At the r²SCAN level, Ga5P4Sb (space group Imm2) (ε_biax = +1% in the (100) plane) shows a volume of 22.1 Å³/atom.
At the PBEsol level, ZrScAl (space group P3m1) (m/n superlattice, m = 2, n = 2) shows a volume of 20.3 Å³/atom.